Compound & Space group & Theory & Optical dielectric constant (real part, 633 nm) & ε$_{2}$ at 633 nm \\
\hline
Mg$_{7}$In$_{2}$ & P$\bar{3}$1m, #162 & r²SCAN & -34 & 14 \\
Sc$_{2}$FeAuC & P4/mmm, #123 & r²SCAN & 4.8 & 15 \\
Mg$_{8}$Sn & I4/mmm, #139 & r²SCAN & -29 & 16 \\
TaNb2 & I4/mmm & r²SCAN & -2.2 & 13 \\
ScZrNi$_{2}$Sn$_{2}$ & R3m, #160 & r²SCAN & 9.9 & 15 \\
Y$_{4}$IrPd$_{3}$ & Pmm2, #25 & r²SCAN & -0.63 & 17 \\
SrIrIn & C2/m, #12 & r²SCAN & 4.6 & 18 \\
MgAu$_{2}$Al & P4/mmm, #123 & r²SCAN & -28 & 24 \\
BaCu2As2 & P4/nmm & r²SCAN & 3.3 & 4.2 \\
Ir$_{2}$ZrAl & P4/mmm, #123 & r²SCAN & 7.4 & 15 \\
Tb2Co2I & P63/mmc & r²SCAN & 6.8 & 14 \\
WAlSi & P3212 & r²SCAN & 16 & 14 \\
Ba$_{2}$PtZn$_{3}$Ge$_{4}$ & P$\bar{4}$m2, #115 & r²SCAN & 2.9 & 13 \\
Hf2AlSi & Amm2 & r²SCAN & 4.8 & 17 \\
BaLaMg$_{10}$ & Pmmm, #47 & r²SCAN & -12 & 17 \\
Sr$_{3}$In$_{4}$Sn$_{2}$ & C2/m, #12 & r²SCAN & 8.7 & 28 \\
Rh$_{2}$Zn$_{2}$Si & P4/mbm, #127 & r²SCAN & 9.0 & 12 \\
Sr$_{3}$GaAlSn$_{2}$ & Imm2, #44 & r²SCAN & 11 & 16 \\
Sr$_{2}$AgGa$_{3}$Ge$_{4}$ & P$\bar{4}$m2, #115 & r²SCAN & 5.3 & 22 \\
La$_{5}$Cu$_{4}$P$_{4}$O$_{4}$Cl$_{2}$ & I4/mmm, #139 & r²SCAN & 9.9 & 2.7 \\
Ca$_{2}$Pd$_{2}$Pt$_{6}$P & Amm2, #38 & r²SCAN & -8.6 & 23 \\
YNb$_{2}$B$_{6}$ & P6/mmm, #191 & r²SCAN & 1.6 & 17 \\
ordered ZnGa$_{0.75}$Al$_{0.25}$ & C2/m, #12 & r²SCAN & -37 & 41 \\
AuPd$_{4}$Te$_{8}$ & R$\bar{3}$m & r²SCAN+rVV10 & -8.5 & 16 \\
Fe$_{4}$Co$_{2}$SnSi & P$\bar{4}$m2, #115 & r²SCAN & -3.5 & 22 \\
CaCu$_{4}$Ag$_{8}$ & I4/mmm, #139 & r²SCAN & -14 & 5.2 \\
BaZn$_{2}$In$_{9}$ & P6/mmm, #191 & r²SCAN & -29 & 26 \\
Y$_{3}$MgAgAu$_{2}$Cd$_{2}$ & Amm2, #38 & r²SCAN & -5.0 & 20 \\
Nb$_{2}$FeAu & P4/mmm, #123 & r²SCAN & -4.9 & 22 \\
EuRh3C & Pm-3m & r²SCAN & 7.4 & 26 \\
Y$_{4}$SbS$_{2}$ & Cmcm, #63 & r²SCAN & -1.1 & 10 \\
HfNi$_{4}$Zn & F$\bar{4}$3m, #216 & r²SCAN & -7.6 & 17 \\